Simulation summary

| Formula | Space group | Case | Functional | ε_∞ (scissor-corrected to the HSE06 gap) | Static permittivity ε_s (HSE06-corrected band gap) |
|---|---|---|---|---|---|
| ZnIn2GeP4 | I-42m | carriers: electrons | PBEsol, with the gap widened to HSE06's | 9.8 | 12.4 |
| zinc-blende BeSe | F-43m | carriers: holes | PBEsol, with the gap widened to HSE06's | 5.5 | 7.2 |